Calculated properties

## In6P2As3Sb in P3m1
PET-MAD-S 1.6 (machine-learned potential) results
remark: metallic, and in good metals electrons carry most of the heat; the lattice part leaves out scattering by electrons, so may be too high
minimum optical phonon frequency ω_min at the Γ point (imaginary modes negative): 27.36 cm-1
mean phonon thermal conductivity κ_ph at a temperature of 300 K: 11.42 W/m-K
phonon thermal conductivity perpendicular to the c-axis at 300 K: 12.66 W/m-K
κ_L along the c axis at 300 K: 8.935 W/m-K
mean κ_lat of the monoisotopic crystal at T = 300 K: 11.45 W/m-K

## LaRh3C in Pm-3m
r2SCAN results
remark: metallic, and in good metals electrons carry most of the heat
bulk/shear modulus ratio: 3.49
longitudinal elastic wave velocity (v_l): 5.14 km/s
sound velocity v_T (shear mode): 2.34 km/s
Debye sound velocity v_D: 2.64 km/s
θ_Debye: 317 K
κ_ph,min: 0.89 W/m-K

## ZnBi2Te in R3m, in the ZnSb2Te lattice
BEEF-vdW results
shear modulus (VRH average): 13.50 GPa
Hill-averaged Young's modulus: 36.05 GPa
C11: 64.96 GPa
C12: 31.43 GPa
C13: 23.42 GPa
C33: 47.58 GPa

## AgIn3Sb2Te2 in P-4m2
r2SCAN results
K_0: 42 GPa

## Lu2CuB4O10 in P21/c
r2SCAN results
m* of holes at 8° from the normal to (100): 25 m_e
effective hole mass parallel to b: 44 m_e

## Mg7Ag3 in C2/m
r2SCAN results
average partial charge on magnesium by Bader partitioning: 1.36 e
average partial charge on silver by Bader partitioning: -3.17 e

## fluorite ThO2
GW (G0W0@r2SCAN) results
quasi-particle pole strength at the valence band top: 0.78
spectral weight of the quasiparticle peak at the CBM: 0.83

## Fe2TiO5 in C2/c, neutral O vacancy, site 8f at 0.08 0.33 0.45, O-rich
r2SCAN+U results
change in total magnetization: 0.0 μ_B

## La5Gd3O12 (001) in P1, LaO2-terminated, with La2O beneath, from the bulk band edges
HSE06 results
CBM depth below vacuum: 0.0 eV

## LaNiAuSn2 in P4/nmm
r2SCAN results
absorption cross section per unit volume of a small sphere in water from 400 to 700 nm: 17 μm²/μm³
absorption cross section per unit volume of a small sphere in water from 700 to 1350 nm: 7.1 μm²/μm³

## Sr2FeTaO6 in P4/mmm, +2% (001) biaxial strain
rev-vdW-DF2+U results
total magnetic moment per atom: 0.5 μ_B/atom

## C10H15N3O2 in P2/c
r2SCAN+rVV10 results
C46: 1.0 GPa

## ScPdAs in P-62m
r2SCAN results
solar absorptance α_s (opaque): 53 %
luminous transmittance of a 10 nm thick film: 23 %
width of the hyperbolic region: 0.00 eV
average interband ε₂ between 800 and 2500 nm: 16

## YOs2GeP in I4mm
HSE06 results
computed electronic band gap: 0.0 eV

## Y6CSe5 in C2/m
r2SCAN results
G-modulus: 49.9 GPa
Young's modulus of elasticity: 125 GPa
transverse contraction ratio: 0.25
volumetric mass density: 5.70 g/cc
bulk modulus: 82.4 GPa
elastic anisotropy index Aᵁ: 0.65

## Ba2Pd6ZnSn in C2/m
r2SCAN results
ħω_p (intraband, unscreened): 3.08 eV
minimum unscreened plasma energy over polarizations: 2.58 eV
energy of the lowest-lying plasmon: 8.68 eV
solar absorptance α_s (opaque): 47 %
luminous transmittance of a 10 nm thick film: 25 %
width of the hyperbolic region: 0.00 eV

## film of YZn(100) on cubic zinc sulfide (100)
r2SCAN+rVV10 results
shortest interatomic distance across the interface: 2.61 angstrom
interface dipole potential step ΔV: -2.86 eV

## ScPt2Ga in P63/mmc
r2SCAN results
Sc 3d PDOS per atom integrated over occupied states: 1.7
E_F-referenced center of mass of the occupied Sc 3d partial DOS: -2.57 eV
Pt 5d PDOS per atom integrated over occupied states: 9.0
E_F-referenced center of mass of the occupied Pt 5d partial DOS: -3.60 eV
Ga 4s PDOS per atom integrated over occupied states: 1.3
E_F-referenced center of mass of the occupied Ga 4s partial DOS: -7.07 eV

## Au8Ge2Bi in C2/m
r2SCAN results
absorption cross section per unit volume of a small sphere in water from 400 to 700 nm: 15 μm²/μm³
absorption cross section per unit volume of a small sphere in water from 700 to 1350 nm: 3.1 μm²/μm³

## zeta phase FeZn13 (001), Zn-terminated, with Zn beneath
r2SCAN results
work function φ: 4.1 eV

## Ti5Fe4Al in P4/mmm
r2SCAN results
first-neighbor distance r(Ti–Fe): 2.53 angstrom
first-neighbor distance r(Ti–Al): 2.76 angstrom

## LiCu3 in Pm-3m
HSE06 results
remark: doubtful: the k-mesh, or the interpolation on it, may be too coarse
density of electronic states g(E) within roughly 0.2 eV on either side of the Fermi level: 0.294 states/eV per atom
mean Fermi speed: 9.738 10⁵ m/s

## GeNbTe6 in C2/m
r2SCAN+rVV10 results
ΔH_f: -0.2 eV/atom

## Mg2HgCdS4 in I-42m
r2SCAN results
highest principal lattice thermal conductivity (LTC) at 300 K from an r2SCAN phonon BTE calculation: 4.74 W/m-K

## MgFeScO4 in Imma
r2SCAN with spin–orbit coupling results
MAE/V: 0.16 MJ/m³
magneto-crystalline anisotropy energy E_MCA: 0.080 meV per magnetic atom

## FePdCu2 in I-4m2, ↑↑↓ spin order
HISS results
total magnetic moment per atom: 0.3 μ_B/atom

## LaCuAl in P-62m
r2SCAN results
ω_p: 2.36 eV
√⟨v_F²⟩: 2.88 ×10⁵ m/s
figure of merit ρ_0λ: 28.8 ×10⁻¹⁶ Ω m²
lowest plasma frequency ω_p: 1.92 eV
largest principal value of ω_p: 3.05 eV
ρλ product along the best axis: 16.4 ×10⁻¹⁶ Ω m²

## BaSrCuSb2 in Cmc21
HSE06 results
ΔH_f: -0.8 eV/atom

## CaMg2F6 in C2/m
DD-r2SCANH results
lowest direct band-to-band transition energy minus band gap in DD-r2SCANH: 0.00 eV

## NiTa2O6 in Pbcn
r2SCAN+U results
average partial charge on nickel by Bader partitioning: 1.42 e
average partial charge on tantalum by Bader partitioning: 3.00 e
average partial charge on oxygen by Bader partitioning: -1.24 e

## Cu3ZnO4 in P-4m2
r2SCAN results
volume: 11 A^3/atom

## Ba2Ta15O32 in R-3
r2SCAN, for the best-conducting or the mean polarisation results
E_pl of the lowest plasmon mode (best-conducting or average polarization): 14.09 eV